r²SCAN predicts that tetragonal Sr<sub>2</sub>MgCu<sub>3</sub>Ge<sub>4</sub> (P-4m2) has a magnitude of the Mg quadrupole coupling constant of 2.28 MHz and a frequency of the uppermost Mg NQR line of 0.683 MHz. r²SCAN with HSE06 band edges gives YCu5 on AlN(0001) (remark: this method failed its lab check) a Φ<sub>Bn</sub> of 2.82 eV and a Φ<sub>Bp</sub> of 2.79 eV. r²SCAN+rVV10 predicts that BiHfTaOx glass (Bi:Hf:Ta = 58:24:18) (remark: a learned potential made the glass) has a high-frequency dielectric constant ε<sub>∞</sub> of 4.92 and a static dielectric constant ε<sub>0</sub> of 29.5. r²SCAN gives orthorhombic Ta<sub>2</sub>Ge (Pnma) a density ρ of 14.27 g cm⁻³, a signed distance to the hull of all other phases (positive above) of 6 meV atom⁻¹, a cohesive energy of the solid of 6.98 eV/atom and an electronic DOS g(E<sub>F</sub>) of 0.33 per eV per atom. r²SCAN with HSE06 band edges predicts that an aluminum vacancy in tetragonal ordered Ga<sub>0.5</sub>Al<sub>0.5</sub>P (P-4m2) (in the growth limit that most favours this defect) (remark: further charges may be stable) has a formation energy at the VBM for charge state -3 of 7.56 eV. r²SCAN gives tetragonal Li<sub>2</sub>Mg<sub>2</sub>NiIrSn<sub>2</sub> (P-4m2) a per-atom electron population of the occupied Ni(3d) states of 9.0, an occupied Ni 3d band center relative to the Fermi level of -1.61 eV, a per-atom electron population of the occupied Ir(5d) states of 8.5, an occupied Ir 5d band center relative to the Fermi level of -2.50 eV, a per-atom electron population of the occupied Sn(5s) states of 1.5 and an occupied Sn 5s band center relative to the Fermi level of -8.13 eV. r²SCAN predicts that monoclinic TlPaGeO<sub>5</sub> (C2/c) has a ΔE<sub>hull</sub> of 25 meV atom⁻¹, a cohesive energy of the solid of 5.83 eV/atom, a density ρ of 7.25 g cm⁻³ and a SOC-corrected formation energy of -2.499 eV/atom. PBEsol+SOC gives rhombohedral RbReCl<sub>6</sub> (R-3) an average DOS within approximately ±0.2 eV of the Fermi level of 0.522 states/eV per atom, a largest local magnetic moment (spin contribution) of 1.378 μB and a largest magnitude of the atomic orbital moment μ<sub>L</sub> of 0.327 μB. r²SCAN predicts that SrNiZn2 (Cmcm) has an E<sub>form</sub> of -0.2 eV/atom. r²SCAN predicts that Ru6AlSi5 (Immm) has a rigidity modulus of 118 GPa, a tensile modulus of 309 GPa, a Poisson's ratio (μ) of 0.31, a density ρ of 8.61 g cm⁻³, a bulk modulus −V(∂P/∂V) of 272 GPa and an A^U of 0.82. r²SCAN predicts that rhombohedral AcTlSe<sub>2</sub> (R-3m) has an E<sub>form</sub> of -1.7 eV/atom. rVV10 gives monoclinic BiIn<sub>2</sub>SbTe<sub>6</sub> (Cm) (strained +2.25% in shear between [100] and [010]) a lowest ω<sub>opt</sub>(Γ) (< 0 if imaginary) of 31.21 1/cm. MACE-MPA-0 (machine-learned potential) predicts that hexagonal Sr<sub>2</sub>Pd<sub>6</sub>CuAg<sub>3</sub> (P-6m2) has an E<sub>form</sub> of -0.4 eV/atom. GGA-PBEsol gives Sn5S2Se2Te (R3m) (at 2 GPa) a cell parameter a of 4.157 angstrom, a c of 50.57 angstrom, a density ρ of 6.209 g cm⁻³, a mean nearest-neighbor separation of 2.910 angstrom, a longest Sn–neighbour distance in the first coordination sphere of 3.082 angstrom and a volumetric change of -3.304 %. r²SCAN predicts that amorphous Al62Y31La7 oxide (remark: a learned potential made the glass) has a static dielectric constant ε<sub>0</sub> of 12.826. HSE06 predicts that molybdenum on the titanium site (site 3 of 3) in monoclinic Ti<sub>3</sub>PtSi<sub>4</sub> (Pm) (1 out of 12) has an average DOS within approximately ±0.4 eV of the Fermi level of 0.395 states/eV per atom. HSE06 gives fluorine in an interstitial position paired with lutetium on the hafnium site in monoclinic HfO<sub>2</sub> (P2<sub>1</sub>/c) (remark: the host may rearrange around Lu_Hf–F_i(-1); Lu_Hf–F_i can rearrange into a lower defect) a transition level ε(-1/-2) measured from the VBM of 1.62 eV and a transition level ε(-1/-2) measured down from the CBM of 4.06 eV. r²SCAN gives tetragonal Sc<sub>5</sub>RuRh<sub>4</sub> (P4/mmm) a mean Sc Bader volume of 10.1 Å³, a mean Ru Bader volume of 22.8 Å³ and a mean Rh Bader volume of 22.9 Å³. r²SCAN shifted to the HSE06 gap gives orthorhombic CaSO<sub>4</sub> (Pmn2<sub>1</sub>) a static refractive index n(0) of 1.62, an ion-clamped dielectric constant of 2.62, an index of refraction n for 589 nm light of 1.63, a zero-frequency electronic birefringence Δn(0) of 0.015, a birefringence Δn at 589 nm of 0.015 and a constringence of 80. Experimentally, CaSO4 (anhydrite, Cmcm) has a refractive index of 1.575, an electronic permittivity of 2.5 (polycrystal, optical frequencies) and a size of the birefringence of 0.044 (at 589 nm, gamma minus alpha). r²SCAN+rVV10 gives monoclinic C<sub>8</sub>H<sub>6</sub>Cl<sub>3</sub>NO (Pc) a bulk elastic modulus of 14 GPa. r²SCAN+rVV10 predicts that orthorhombic Cs<sub>2</sub>InSb (Amm2) has an avg. Bader charge (Cs) of 0.68 e, an avg. Bader charge (In) of -0.20 e and an avg. Bader charge (Sb) of -1.17 e. HSE06 gives monoclinic GaAlNAs (Cc) a V/N of 16 Å3/atom. r²SCAN gives ZnGeO3 (C2/c) an electron effective mass at 16° from c* of 0.28 mₑ, an effective electron mass at 16° to the a direction of 0.31 mₑ and an electron effective mass along b of 0.32 mₑ. r²SCAN predicts that trigonal La<sub>3</sub>Ga<sub>5</sub>GeO<sub>14</sub> (P321) has an E<sub>form</sub> of -2.6 eV/atom.